Simulation summary

When LaNpSn6 (P4/mmm) is calculated with DFT-r2SCAN, the theoretical band gap including spin-orbit coupling is 0.00 eV. When Rh2Ir3 (I4/mmm) is calculated with DFT-r2SCAN, the theoretical band gap including spin-orbit coupling is 0.00 eV. When SnCuMg$_2$ (P2$_1$/m) is calculated with DFT-r2SCAN, the theoretical band gap including spin-orbit coupling is 0.00 eV. When CuZn7Al7GeP8S8 (Cm) is calculated with r2SCANh, the theoretical band gap including spin-orbit coupling is 1.62 eV and the signed distance to the hull of all other phases (positive above) is 18 meV atom⁻¹. We ran DFT-r2SCAN on Fe$_2$YbSi$_2$ (I4/mmm) and found that its theoretical band gap including spin-orbit coupling is 0.00 eV. When Au$_4$Mg (Imma) is calculated with DFT-r2SCAN, the theoretical band gap including spin-orbit coupling is 0.00 eV. When Pt$_3$NiCa$_2$Sb$_4$ (P$\bar{4}$m2) is calculated with DFT-HSE06, the theoretical band gap including spin-orbit coupling is 0.00 eV. When Co$_9$HfSc$_2$ (R$\bar{3}$m) is calculated with DFT-r2SCAN, the theoretical band gap including spin-orbit coupling is 0.00 eV. When TaMnNiO$_6$ (P4$_2$nm) is calculated with r2SCAN+U, the theoretical band gap including spin-orbit coupling is 0.00 eV. When Pd$_3$La$_2$Sb (P6$_3$/mmc) is calculated with DFT-r2SCAN, the theoretical band gap including spin-orbit coupling is 0.00 eV. We ran DFT-r2SCAN on AuNiMn (Imm2) and found that its theoretical band gap including spin-orbit coupling is 0.00 eV. When RhAl$_{16}$Ga$_7$In$_8$O$_{48}$ (P2) is calculated with DFT-HSE06, the theoretical band gap including spin-orbit coupling is 3.03 eV, the ρ$_{calc}$ is 4.86 g/cm3 and the signed distance to the hull of all other phases (positive above) is 115 meV atom⁻¹. We ran DFT-HSE06 on a random mixed crystal of Nb$_{0.5}$Ta$_{0.5}$ON (P2$_1$/c) and found that its theoretical band gap including spin-orbit coupling is 2.86 eV, its theoretical smallest valence-to-conduction band separation at the same k-point is 3.05 eV and its theoretical band gap bowing parameter is 0.36 eV. When Pd$_8$GeTe$_2$ (C2/m) is calculated with DFT-HSE06, the theoretical band gap including spin-orbit coupling is 0.00 eV. When Au$_2$Mg$_3$ (P$\bar{3}$m1) is calculated with DFT-r2SCAN, the theoretical band gap including spin-orbit coupling is 0.00 eV. We ran r2SCAN+rVV10 on ZrTeSe (P6$_3$mc) and found that its theoretical band gap including spin-orbit coupling is 0.00 eV. When Pt$_6$La$_2$Sb (C2/m) is calculated with DFT-r2SCAN, the theoretical band gap including spin-orbit coupling is 0.00 eV. We ran DFT-r2SCAN on Au$_3$AgMg$_2$ (P4/mmm) and found that its theoretical band gap including spin-orbit coupling is 0.00 eV. We ran HSEsol on AlBi7K16Cl40 (Cm) and found that its theoretical band gap including spin-orbit coupling is 3.56 eV, its ρ$_{calc}$ is 3.40 g/cm3 and its signed distance to the hull of all other phases (positive above) is 15 meV atom⁻¹. We ran DFT-r2SCAN on YPt4In4 (P63/mmc) and found that its theoretical band gap including spin-orbit coupling is 0.00 eV. We ran DFT-HSE06 on Ta$_3$Se$_4$ (P6$_3$/m) and found that its theoretical band gap including spin-orbit coupling is 0.00 eV. We ran DFT-HSE06 on a random mixed crystal of Cu$_{0.633}$Ag$_{0.367}$AlO$_2$ (R$\bar{3}$m) and found that its theoretical band gap including spin-orbit coupling is 3.11 eV. When CmHI$_2$ (R3m) is calculated with r2SCAN+rVV10, the theoretical band gap including spin-orbit coupling is 2.30 eV. We ran DFT-HSE06 on InBiO$_2$ (P6$_3$/mmc) and found that its theoretical band gap including spin-orbit coupling is 0.00 eV.